First-principles data

We ran DFT-PBEsol on orthorhombic Ir$_{6}$Hf$_{3}$Mg$_{2}$Li (space group Immm) and found that its softest optical mode frequency at q = 0 (negative if unstable) is 74.46 cm⁻¹.
We ran HSE12 on hcp nickel and found that its softest optical mode frequency at q = 0 (negative if unstable) is 136.6 cm⁻¹.
We ran DFT-HSE06 on B2 PdAl (space group Pm-3m) (+2.25% shear strain between [110] and [001]) and found that its softest optical mode frequency at q = 0 (negative if unstable) is 214.7 cm⁻¹.
We ran DFT-PBEsol on trigonal CdMgSTe (space group P3m1) and found that its softest optical mode frequency at q = 0 (negative if unstable) is 37.79 cm⁻¹.